[r2SCAN meta-GGA] AgCl [R3m, No. 160]: unit cell volume (hexagonal axes, Z = 9) = 480.8 Å³
[r2SCAN meta-GGA] ordered FeTe1.5Se0.5 [Pm, No. 6]: unit cell volume (6 atoms) = 142.8 Å³
[r2SCAN meta-GGA] FeSi [P6/mmm, No. 191] (remark: doubtful): unit cell volume = 77.61 Å³, number of formula units Z = 3
[PET-OMAD-S (machine-learned potential)] Ag2SiS2Se [Imm2, No. 44]: unit cell volume (12 atoms) = 261.6 Å³
[r2SCAN meta-GGA] ZrTa2N [P4/nmm, No. 129]: unit cell volume = 123.2 Å³, number of atoms in the cell = 8
[r2SCAN meta-GGA] MnFeSb [F-43m, No. 216]: unit cell volume (12 atoms) = 217.3 Å³
[DFT (PBEsol)] EuCo2Ge2 [I4/mmm, No. 139]: unit cell volume = 159.2 Å³, number of atoms in the cell = 10
[DFT (PBEsol)] In3Al2SbTe6 [C2/m, No. 12]: unit cell volume = 684.3 Å³, number of atoms in the cell = 24, volume per atom = 28.51 Å³